DFT-HSE06 gives FeAlO₃ (space group #155) (remark: not the ground state) a net moment per formula unit of 5.0 μB.

DFT-r2SCAN predicts that CeNiBC (space group #129) (remark: the magnetic order is undecided) has a net moment per formula unit of 0.39 μB.

DFT-r2SCAN gives Mn₄Co₇Si₆ (space group #229) (remark: the magnetic order is undecided) a net moment per formula unit of 17.87 μB.

DFT-r2SCAN gives Li2CoF4 (space group P1) (remark: the magnetic order is undecided) a net moment per formula unit of 1.50 μB.

optB88-vdW gives Al₂MnCu (space group #123) (remark: other calculations of this phase find no net moment) a net moment per formula unit of 2.17 μB.

r²SCAN+rVV10 gives alpha-SnWO₄ a net moment per formula unit of 0.00 μB.

DFT-r2SCAN predicts that BaMo₄N₆ (space group #25) has a net moment per formula unit of 0.00 μB.

DFT-PBEsol predicts that Co3Cu3Sn2 (space group R-3m) (remark: another spin order may be lower) has a net moment per formula unit of 3.62 μB.

r²SCAN+rVV10 gives MnAl₂TiO₆ (space group #146) (remark: not the ground state) a net moment per formula unit of 5.0 μB.

r²SCAN+rVV10 predicts that AgTe2I (space group P21) has a net moment per formula unit of 0.00 μB.

DFT-r2SCAN gives Zn₃(BO₃)₂ (space group #2) a net moment per formula unit of 0.00 μB.

DFT-r2SCAN gives MnMoO4 (space group Pnma) a net moment per formula unit of 0.00 μB.

r²SCAN+rVV10 predicts that CoFe (space group #166) has a net moment per formula unit of 4.43 μB.

r²SCAN+U predicts that gamma-Ti3O5 (space group C2/c) has a net moment per formula unit of 2.0 μB.

WC predicts that NbCo2 (space group P63/mmc) has a net moment per formula unit of 0.37 μB.

vdW-DF-cx gives K2La2Se3 (space group R-3m) a net moment per formula unit of 0.00 μB.